DFT results

Within r2SCAN meta-GGA, Pu2BaO4 (space group Fd-3m, cubic) is found to have a ΔE_f of -3.25 eV atom⁻¹.